We ran DFT-r2SCAN on BaBeSi (P4/nmm, #129) and found that its crystallographic density D$_{x}$ is 3.53 g cm⁻³, its E$_{coh}$ per atom is 3.71 eV per atom and its N(E$_{F}$) is 0.266 per eV per atom.

When CuGa$_{3}$Sn$_{2}$Y$_{3}$ (P$\bar{6}$2m, #189) is calculated with DFT-r2SCAN, the stiffness matrix element C$_{11}$ is 109 GPa, the stiffness matrix element C$_{12}$ is 55.0 GPa, the stiffness matrix element C$_{13}$ is 48.3 GPa, the stiffness matrix element C$_{33}$ is 144 GPa and the stiffness matrix element C$_{44}$ is 51.9 GPa.

We ran DFT-r2SCAN on B$_{2}$H$_{8}$NaRb (P3m1, #156) and found that its electron effective mass is 0.79 mₑ.

When O$_{5}$SiZn$_{2}$ (Imm2, #44) (T/K = 300) is calculated with DFT-r2SCAN, the median mean free path of heat-carrying phonons is 88 nm, the median group velocity v$_{g}$ of the heat carriers is 2.9 km/s and the median lifetime of heat-carrying phonons is 28 ps.